Calculated properties

compound, space group, system, theory, result
CaTi2O4, Cmcm, -, DFT (LDA), density of electronic states g(E) within roughly 0.4 eV on either side of the Fermi level 0.423 states/eV per atom
TiAg, Imma, -, DFT-PBEsol, density of electronic states g(E) within roughly 0.4 eV on either side of the Fermi level 1.362 states/eV per atom; spin polarisation in the vicinity of the Fermi level -0.34 %; maximum local spin moment 0.394 μB; energy per atom referenced to the R-3m atomic arrangement 7.930 meV/atom
HfTa2Nb3C6, P3m1, -, DFT-r2SCAN, density of electronic states g(E) within roughly 0.4 eV on either side of the Fermi level 0.312 states/eV per atom
Ta2Co, I4/mcm, "Ge(Ta) center, 1 in 16", DFT-HSE06, density of electronic states g(E) within roughly 0.4 eV on either side of the Fermi level 0.618 states/eV per atom
YHfIr2, P4/mmm, -, DFT-PBEsol, density of electronic states g(E) within roughly 0.4 eV on either side of the Fermi level 0.656 states/eV per atom
VAu2, C2/m, -, DFT-r2SCAN, density of electronic states g(E) within roughly 0.4 eV on either side of the Fermi level 0.774 states/eV per atom
USbS, P4/nmm, "Ti(U) center, 1 in 8", DFT-PBEsol, density of electronic states g(E) within roughly 0.4 eV on either side of the Fermi level 1.691 states/eV per atom; spin polarisation in the vicinity of the Fermi level 72.76 %; total magnetization of the cell 17.4 μB; maximum local spin moment 2.025 μB
Zr2IrNi3Si4, P-4m2, -, DFT (LDA), density of electronic states g(E) within roughly 0.4 eV on either side of the Fermi level 0.428 states/eV per atom
Ir6Zn3Al2Ga, Cmmm, -, DFT-HSE06, density of electronic states g(E) within roughly 0.4 eV on either side of the Fermi level 0.182 states/eV per atom